Computed values

Formula & Space group & Case & Theory & Wire grid polarizer contrast ratio at 365 nm [dB] & Wire-grid transmittance T at λ = 365 nm [%] \\
\hline
hexagonal SrIn$_2$As$_2$ (strontium indium arsenide) & No. 194 & - & Meep, on r2SCAN & 54.5 & 59 \\
tetragonal Hf$_2$PdH$_2$ (hafnium palladium hydride) & No. 139 & - & Meep, on r2SCAN & 19.5 & 67 \\
ζ-dimanganese nitride & - & - & Meep, on r2SCAN & 24.8 & 65 \\
Nb5Se4 & I4/m & - & Meep, on r2SCAN & 26.5 & 65 \\
TiVO3 & R3c & gap: own, wavelength: 365, period: 100, width: 30, height: 150 & Meep, on r2SCAN & 4.7 & 82 \\